DFT-r2SCAN gives Mn$_3$Ge$_2$ in R$\bar{3}$m, #166 a total magnetic moment per atom of 0.00 μB per atom. DFT-r2SCAN gives Cu2TaO4 in P21/c a total magnetic moment per atom of 0.00 μB per atom. r2SCAN+rVV10 gives C2H12FeN10O6 in P-1 a total magnetic moment per atom of 0.13 μB per atom. r2SCAN+rVV10 gives Eu2SAt2 in R-3m a total magnetic moment per atom of 2.80 μB per atom. r2SCAN+U predicts that KPuBr$_6$ in R$\bar{3}$, #148 has a total magnetic moment per atom of 0.00 μB per atom. DFT-r2SCAN predicts that Au2Be3 in Cmcm has a total magnetic moment per atom of 0.00 μB per atom. r2SCAN+rVV10 gives TiWS$_2$Te$_2$ in P$\bar{6}$m2, #187 ([11$\bar{2}$0] axis strained uniaxially by -1%) a total magnetic moment per atom of 0.04 μB per atom. DFT-r2SCAN predicts that Al$_2$Si in P$\bar{3}$m1, #164 has a total magnetic moment per atom of 0.00 μB per atom. DFT-r2SCAN gives Ga-1212 (Sr$_2$YCu$_2$GaO$_7$) a total magnetic moment per atom of 0.00 μB per atom. DFT-r2SCAN predicts that Sm$_2$C$_2$Te in C2/c, #15 (remark: 4f moments left out) has a total magnetic moment per atom of 0.00 μB per atom. r2SCAN+rVV10 gives KBe2PuCl8 in R-3 a total magnetic moment per atom of 0.42 μB per atom. DFT-r2SCAN gives NbCo$_4$Al$_3$ in I4/mmm, #139 ((001)-plane biaxial strain: +2%, cell clamped out of plane) a total magnetic moment per atom of 0.29 μB per atom. DFT-r2SCAN gives CaEu$_4$F$_{10}$ in Immm, #71 a total magnetic moment per atom of 1.87 μB per atom. DFT-r2SCAN predicts that Ti$_2$Co$_6$NiSi$_3$ in P$\bar{3}$m1, #164 has a total magnetic moment per atom of 0.64 μB per atom. DFT-PBEsol gives Hf$_3$NiPt$_2$InSnSb in Imm2, #44 a total magnetic moment per atom of 0.00 μB per atom. r2SCAN+U gives RaV$_2$O$_5$ in Pmmn, #59 a total magnetic moment per atom of 0.00 μB per atom. DFT-r2SCAN predicts that Ti2SiN4 in P-4m2 has a total magnetic moment per atom of 0.00 μB per atom. DFT-r2SCAN predicts that Mn$_3$ZnN antiperovskite (remark: the magnetic order is undecided) has a total magnetic moment per atom of 0.00 μB per atom. DFT-r2SCAN gives Y7Zn2Te2 in Imm2 a total magnetic moment per atom of 0.10 μB per atom. DFT-r2SCAN predicts that Fe8Co2Ga in C2/m has a total magnetic moment per atom of 2.27 μB per atom. r2SCAN+rVV10 predicts that CuNbW2Se6 in P63/mcm has a total magnetic moment per atom of 0.00 μB per atom. r2SCAN+rVV10 gives ZrO(CO3) in Pbca a total magnetic moment per atom of 0.00 μB per atom. r2SCAN+rVV10 gives EuSnP in P4/nmm, #129 a total magnetic moment per atom of 2.24 μB per atom. r2SCAN+U predicts that InAlVF$_6$ in P312, #149 has a total magnetic moment per atom of 0.33 μB per atom. r2SCAN+rVV10 gives C$_6$H$_{16}$CoN$_{10}$O$_8$ in P$\bar{1}$, #2 a total magnetic moment per atom of 0.07 μB per atom. DFT-HSE06 predicts that MnCdNi$_2$ in I4/mmm, #139 has a total magnetic moment per atom of 0.00 μB per atom. HSE06+D3 gives ZnBeTe2 in I-42d a total magnetic moment per atom of 0.00 μB per atom. DFT-r2SCAN gives HfCo$_4$Cu in F$\bar{4}$3m, #216 a total magnetic moment per atom of 0.97 μB per atom. r2SCAN+U gives CuTiF$_6$ in I4/mmm, #139 a total magnetic moment per atom of 0.00 μB per atom. r2SCAN+U gives WMoO$_4$ in Cmmm, #65 a total magnetic moment per atom of 0.67 μB per atom. DFT-r2SCAN predicts that EuGdV$_2$O$_8$ in I$\bar{4}$m2, #119 has a total magnetic moment per atom of 0.00 μB per atom. r2SCAN+rVV10 gives Ga$_2$TeF$_4$ in Cmcm, #63 a total magnetic moment per atom of 0.00 μB per atom.